Simulation summary

When defect chalcopyrite zinc selenogallate (I-4) is calculated with r²SCAN, the binding energy per atom relative to free atoms is 3.23 eV atom⁻¹.